Simulation summary

Compound & Symmetry & Theory & Remark & Result \\
\hline
AuRhV2 & P4/mmm, #123 & r2SCAN & The state that began with all its spins parallel has lost its moments, and lies 62 meV per spin above this order in r2SCAN, which is far less than parallel spins do in the model. So its spins don't follow the model, and none of these values can be relied on & average spin moment per V atom including induced moments 1.29 μ_B \\
BaCrCsF6 & Imma, #74 & r²SCAN+U & - & average spin moment per Cr atom including induced moments 3 μ_B \\
Fe2La2O3S2 & I4/mmm, #139 & r2SCAN & - & average spin moment per Fe atom including induced moments 4 μ_B \\
layered CrLiO2 & - & r2SCAN & - & average spin moment per Cr atom including induced moments 2.9 μ_B \\
BaFe2I8 & C2/m, #12 & r²SCAN+U+rVV10 & - & average spin moment per Fe atom including induced moments 5 μ_B \\
FeGe2LiO6 & C2/c, #15 & r²SCAN+U & - & average spin moment per Fe atom including induced moments 5 μ_B \\
NbPt6Ti & P4/mmm, #123 & r2SCAN & - & average spin moment per Ti atom including induced moments 0.37 μ_B; average spin moment per Nb atom including induced moments 0.45 μ_B \\
AlCa2O5V & Cm, #8 & r²SCAN+U & - & average spin moment per V atom including induced moments 2 μ_B \\